LaYS3 (lanthanum yttrium sulfide) [No. 11] by r²SCAN shifted to the HSE06 gap -> calculated onset above band gap 0.93 eV, onset of direct absorption at 10 per μm 3.45 eV, direct absorption at 589 nm 0.19 per μm, efficiency of an ideal solar cell 0.5 μm thick by direct absorption 9.5 %
NbNaRb2Te4 [No. 121] by r²SCAN+rVV10 shifted to the HSE06 gap -> calculated onset above band gap 0.02 eV, onset of direct absorption at 10 per μm 2.03 eV, direct absorption at 589 nm 13 per μm, efficiency of an ideal solar cell 0.5 μm thick by direct absorption 30.1 %
C16H12I2N4 [No. 14] by r²SCAN+rVV10 shifted to the HSE06 gap -> calculated onset above band gap 0.02 eV, direct absorption at 589 nm 0.00 per μm, efficiency of an ideal solar cell 0.5 μm thick by direct absorption 14.8 %
Rb2Ni3PdF12 [R-3m] by r²SCAN+U shifted to the HSE06 gap -> calculated onset above band gap 0.06 eV, onset of direct absorption at 10 per μm 3.17 eV, direct absorption at 589 nm 1.9 per μm, efficiency of an ideal solar cell 0.5 μm thick by direct absorption 22.8 %